DFT results

hexagonal La3NiGaS7 in No. 173 was studied in r2SCAN, where its S_vib at 50 K equals 41 J/(mol K), its S_vib at 100 K equals 126 J/(mol K), its S_vib at 200 K equals 277 J/(mol K), its S_vib at 298 K equals 383 J/(mol K), its S_vib at 600 K equals 583 J/(mol K) and its S_vib at 1000 K equals 734 J/(mol K).
Within r2SCAN+U+rVV10, Cs2NaMoBr6 in Fm-3m is found to have a S_vib at 50 K of 117 J/(mol K), a S_vib at 100 K of 239 J/(mol K), a S_vib at 200 K of 393 J/(mol K), a S_vib at 298 K of 489 J/(mol K), a S_vib at 600 K of 661 J/(mol K) and a S_vib at 1000 K of 787 J/(mol K).